trigonal ordered In₀.₂₅Ga₀.₇₅P₀.₇₅Sb₀.₂₅ [P3m1] by PET-MAD-S 1.6 (machine-learned potential) => unit cell volume (8 atoms) 189.3 Å³
KNa2Au3C6 [C2/m] by DFT (r2SCAN) => cell volume V 482.0 Å³, number of atoms in the cell 24
rhombohedral HfTa₃C₃Si [R3m] by DFT-PBEsol => conventional cell volume (hexagonal axes) 304.3 Å³, number of atoms in the cell 24, volume per atom 12.68 Å³
IrAl3 [Cmcm] by hybrid DFT (HSE06) => conventional cell volume 239.2 Å³, number of formula units Z 4
trigonal TiTa₆Nb₂ [P3̄m1] by PET-OMat-S (machine-learned potential) => cell volume (Z = 1) 163.4 Å³
rhombohedral Y₂Fe₈Os₃Be₆ [R3̄m] by DFT (r2SCAN) => unit cell volume (hexagonal axes) 751.3 Å³, number of formula units Z 3
Zr4AuAg [P4/mmm] by PET-MAD-S 1.6 (machine-learned potential) => conventional cell volume 127.9 Å³, number of atoms in the cell 6
orthorhombic GaTi₂SiN₅ [C222₁] by DFT (r2SCAN) => unit-cell volume 371.5 Å³, number of atoms in the cell 36, volume per atom 10.32 Å³
triclinic PdSCl₂ [P1̄] by r2SCAN+rVV10 => unit cell volume 178.0 Å³, number of atoms in the cell 8
monoclinic Fe₃Co₂Ni₇ [C2] by SevenNet-0 (machine-learned potential) => volume of the unit cell (Z = 2) 265.1 Å³, volume per atom 11.05 Å³
Fe3Ir8 [C2/m] by MACE-MPA-0 (machine-learned potential) => unit-cell volume (Z = 2) 305.3 Å³, volume per atom 13.88 Å³
rhombohedral ordered In₀.₂Al₀.₈P₀.₂As₀.₈ [R3m] by MS2 => cell volume V (hexagonal axes) 700.6 Å³, number of atoms in the cell 30
KI [P-6m2] by DFT (r2SCAN) => volume of the unit cell 90.08 Å³, number of formula units Z 1
tetragonal ordered Ga₀.₅Al₀.₅P [P4̄m2] by SevenNet-l3i5 (machine-learned potential) => unit cell volume 83.28 Å³, number of atoms in the cell 4
cubic AgSbF₆ [Fm3̄m] by SCAN+rVV10 => unit cell volume (Z = 4) 623.8 Å³
monoclinic ordered Rb₁.₂₅Na₀.₇₅Te [Pm] by r2SCAN+rVV10 => conventional cell volume (12 atoms) 455.3 Å³